First-principles data

Formula & Space group & System & Theory & Remark & Conduction-band effective mass [m₀] & lab value \\
\hline
La2Ni2O5 & C2/c & - & r²SCAN+U & - & 2.40 & - \\
CsRbK2H4 & I4/mmm & - & r²SCAN+rVV10 & - & 0.54 & - \\
rhombohedral AlGaS$_3$ & R3m & - & r²SCAN+rVV10 & - & 0.31 & - \\
tetragonal Ba$_2$AlO$_3$Cl & P4/nmm & - & PBEsol & - & 0.54 & - \\
RbAuZrS3 & P21/m & - & r²SCAN+rVV10 & - & 1.10 & - \\
vacancy-ordered double perovskite caesium hexachloroplatinate & Fm$\bar{3}$m & +0.8% uniaxial strain along [110] & WC & doubtful & 0.86 & - \\
trigonal Ca$_3$ZnGe$_5$O$_{14}$ & P321 & - & r²SCAN & - & 0.40 & - \\
monoclinic Rb$_3$GaO$_3$ & C2/m & - & r²SCAN & - & 0.40 & - \\
YCoZn4 & F-43m & - & PBEsol & - & 0.89 & - \\
C4H6AgN3O3S & P-1 & - & r²SCAN+rVV10 & - & 1.90 & - \\
LaSeO & Cmce & - & vdW-DF2 & - & 0.49 & - \\
tetragonal Rb$_2$OsO$_2$Cl$_4$ & I4/mmm & - & r²SCAN+rVV10 & - & 9.70 & - \\
tetragonal KBaSb & P4/nmm & - & MVS & - & 0.91 & - \\
tetragonal Ga$_2$SnTe & I$\bar{4}$2d & - & r²SCAN & doubtful: the gap is so narrow that the bands may be inverted & 0.02 & - \\
trigonal CsBiBeCl$_6$ & P3 & - & r²SCAN+rVV10 & - & 2.30 & - \\
orthorhombic Ga$_4$AlSb$_5$ & Imm2 & - & r²SCAN & - & 0.04 & - \\
tetragonal Sr$_4$CdF$_{10}$ & I4/m & - & r²SCAN & - & 0.67 & - \\
rhombohedral MgCdO$_2$ & R3m & - & LDA & - & 0.18 & - \\
LiAg2AsBr6 & R3 & - & r²SCAN+rVV10 & - & 1.60 & - \\
beta-Si3N4 & P63/m & - & PBEsol & - & 0.49 & Si3N4 (amorphous): electron mass 0.5 m_e (film, approximate value) \\
monoclinic In$_3$P$_2$As & Cm & - & HSE06 & - & 0.06 & - \\
trigonal W$_3$S$_2$Se$_4$ & P3m1 & - & LDA & - & 0.40 & - \\
GeZr3SnO10 & R3m & on the lattice of HfZr3SnO10 & r²SCAN & - & 0.78 & - \\
monoclinic K$_2$Li$_2$ThSe$_4$ & C2/m & - & r²SCAN+rVV10 & - & 0.91 & - \\
orthorhombic K$_2$Ag$_2$ZrSe$_4$ & C222 & - & r²SCAN+rVV10 & - & 0.44 & - \\
triclinic CsKMo$_3$O$_{10}$ & P$\bar{1}$ & - & r²SCAN & - & 17.00 & - \\
cubic Rb$_6$OSI$_2$ & Fm$\bar{3}$m & - & r²SCAN+rVV10 & - & 0.36 & - \\
MgAgAlSe3 & Cm & -3% uniaxial strain along [010] & MS0 & - & 0.19 & - \\
triclinic C$_{20}$H$_{30}$Cl$_2$O$_2$P$_2$Pt & P$\bar{1}$ & - & r²SCAN+rVV10 & - & 4.20 & - \\
C10H16O10Zn & P-1 & - & r²SCAN+rVV10 & - & 2.40 & - \\
orthorhombic C$_{13}$H$_{11}$ClCuN$_3$ & Cmc2$_1$ & - & r²SCAN+rVV10 & - & 9.20 & - \\
triclinic C$_{42}$H$_{18}$F$_8$O$_4$ & P$\bar{1}$ & - & r²SCAN+rVV10 & - & 7.00 & - \\